First-principles data

With r2SCAN+U, we obtain for MnV$_3$O$_7$ [Pnma, no. 62] a unit cell volume of 539.9 Å³ and a number of formula units Z of 4.
With r2SCAN, we obtain for Fe$_{48}$CuSn$_{15}$ [Fmm2, no. 42] a cell volume of 3589 Å³ and a number of atoms in the cell of 256.
With WC, we obtain for Cu$_2$SiS$_3$ [Cmc2$_1$, no. 36] a unit cell volume of 413.6 Å³ and a number of formula units Z of 4.
With LDA, we obtain for elpasolite caesium silver indium chloride a unit-cell volume of 1079 Å³, a number of formula units Z of 4 and a volume per atom of 26.97 Å³.
With r2SCAN, we obtain for UTaN2 [Pnma] a cell volume V (16 atoms) of 202.7 Å³.
With r2SCAN, we obtain for KZn13 [Fm-3c] a unit cell volume of 1792 Å³ and a number of atoms in the cell of 112.
With N12, we obtain for Y2Ir2Ag [Immm] a cell volume of 202.5 Å³, a number of formula units Z of 2 and a volume per atom of 20.25 Å³.
Calculations on Mn4InAl [Cmmm] with r2SCAN yield a unit-cell volume of 151.1 Å³ and a number of atoms in the cell of 12.
With r2SCAN, we obtain for magnesium metaborate (MgB$_2$O$_4$) [Ama2, no. 40] a volume of the unit cell of 224.8 Å³ and a number of atoms in the cell of 28.
Calculations on lead zirconate titanate 50/50 (Pb$_2$ZrTiO$_6$) [P4/mmm, no. 123] with SevenNet-l3i5 (machine-learned potential) yield a cell volume V of 138.0 Å³ and a number of atoms in the cell of 10.
With PET-OMAD-S (machine-learned potential), we obtain for carbon dioxide (CO$_2$) [C2/c, no. 15] a volume of the unit cell (24 atoms) of 185.2 Å³.
With r2SCAN+D3(BJ)-ATM, we obtain for Hf$_3$Ru$_4$Zn [R$\bar{3}$m, no. 166] a unit cell volume (hexagonal axes) of 380.0 Å³, a number of formula units Z of 3 and a volume per atom of 15.83 Å³.
Calculations on Co$_2$NiCu$_3$Sn$_2$ [Pm, no. 6] with SevenNet-0 (machine-learned potential) yield a unit cell volume of 108.1 Å³ and a number of formula units Z of 1.
Calculations on ZnPb4Te2Se3 [Cm] with HSE06 yield a unit cell volume (Z = 2) of 610.0 Å³.
With r2SCAN, we obtain for RuPt [R-3m] a volume of the conventional unit cell (hexagonal axes) of 173.4 Å³ and a number of formula units Z of 6.
Calculations on AlIn$_2$GaAs$_4$ [P$\bar{4}$2m, no. 111] with PET-MAD-S 1.6 (machine-learned potential) yield a conventional cell volume of 204.2 Å³ and a number of formula units Z of 1.
With PBEsol, we obtain for YAu$_4$In$_5$Sn$_2$ [P$\bar{4}$2m, no. 111] a volume of the conventional unit cell of 288.0 Å³ and a number of formula units Z of 1.
With PBEsol, we obtain for In5NP3As [R3m] a volume of the conventional unit cell (hexagonal axes) of 715.1 Å³, a number of atoms in the cell of 30 and a volume per atom of 23.84 Å³.
With r2SCAN, we obtain for thallium gallium ditelluride (TlGaTe$_2$) [Ama2, no. 40] a unit cell volume of 653.8 Å³ and a number of atoms in the cell of 16.
With PET-OMAD-S (machine-learned potential), we obtain for Ni3InN [Pm-3m] a unit cell volume (5 atoms) of 55.76 Å³.
Calculations on MoAl [Cmmm, no. 65] with r2SCAN yield a conventional cell volume (4 atoms) of 60.49 Å³ and a volume per atom of 15.12 Å³.
Calculations on CdGeCO [R3m, no. 160] with PBEsol yield a unit cell volume (hexagonal axes) of 180.4 Å³, a number of atoms in the cell of 12 and a volume per atom of 15.03 Å³.
With rev-vdW-DF2, we obtain for δ1-molybdenum mononitride a cell volume V of 20.14 Å³, a number of formula units Z of 1 and a volume per atom of 10.07 Å³.
With PBEsol, we obtain for Sr2PdPtP2 [Pc] a cell volume (12 atoms) of 251.4 Å³.